1. Cs2Na2HgAs2 (R-3m): PBEsol+SOC unit cell volume (hexagonal axes) 775.0 Å³, number of atoms in the cell 21
2. HI3 (P21/m): rev-vdW-DF2 unit cell volume (8 atoms) 290.3 Å³
3. Y₂Ir₃Al₉ (Cmcm): r2SCAN meta-GGA unit cell volume (Z = 4) 927.4 Å³, volume per atom 16.56 Å³
4. Ba₄Pb₃Ti₄Nb₄O₂₄ (R3̄m): r2SCAN meta-GGA unit cell volume (hexagonal axes, Z = 3) 1543 Å³, volume per atom 13.19 Å³